Computed values

## RaAl2Br6 (R3)
HSE06+D3(BJ) results
unit cell volume (hexagonal axes, 27 atoms): 950.3 Å³

## Ba2CuO2I (P2_1/m)
r2SCAN+U+rVV10 results
unit cell volume: 667.9 Å³
number of formula units Z: 4

## Co2PdSi2 (P4/mbm)
PBEsol results
unit cell volume: 114.7 Å³
number of atoms in the cell: 10

## LaNi2Ga5 (Immm)
r2SCAN+rVV10 results
unit cell volume: 265.6 Å³
number of formula units Z: 2

## AlO(OH) (Fdd2)
r2SCAN results
unit cell volume: 444.8 Å³
number of atoms in the cell: 64
volume per atom: 6.950 Å³

## B2 ZnPd (Pm-3m)
SevenNet-l3i5 (machine-learned potential) results
unit cell volume: 28.99 Å³
number of atoms in the cell: 2

## Nb2RhAl3 (P63/mmc)
r2SCAN results
unit cell volume: 184.5 Å³
number of atoms in the cell: 12

## La3GaBr3 (Pm-3m)
r2SCAN+rVV10 results
unit cell volume: 227.7 Å³
number of atoms in the cell: 7

## LaOs4Sb12 (Im-3)
revPBE+D3 results
unit cell volume: 795.9 Å³
number of atoms in the cell: 34

## TiTa2Al9 (Fmmm)
PET-OMat-S (machine-learned potential) results
unit cell volume (Z = 4): 765.3 Å³
volume per atom: 15.94 Å³

## Mg4Rh2Pt (I4/mmm)
r2SCAN results
unit cell volume: 220.6 Å³
number of formula units Z: 2

## MgCoPd2B (P4/mmm)
r2SCAN results
unit cell volume (5 atoms): 65.52 Å³